formula  symmetry  method  result
barium nickel boride BaNi₁₂B₆  R3̄m  r²SCAN  elastic tensor component C11 304 GPa; elastic tensor component C12 117 GPa; elastic tensor component C13 103 GPa; elastic tensor component C33 304 GPa; elastic tensor component C44 101 GPa; elastic tensor component C14 -2.4 GPa
MnNi₄ intermetallic  Immm  r²SCAN  elastic tensor component C11 311 GPa; elastic tensor component C12 174 GPa; elastic tensor component C13 72.2 GPa; elastic tensor component C22 253 GPa; elastic tensor component C23 156 GPa; elastic tensor component C33 329 GPa
neodymium palladium germanide NdPdGe₂  Cmcm  r²SCAN  elastic tensor component C44 39.2 GPa; elastic tensor component C55 37.3 GPa; elastic tensor component C66 49.6 GPa
Mn₂Pd₆Pt intermetallic  C2/m  r²SCAN  elastic tensor component C11 210 GPa; elastic tensor component C12 160 GPa; elastic tensor component C13 144 GPa; elastic tensor component C22 209 GPa; elastic tensor component C23 145 GPa; elastic tensor component C33 214 GPa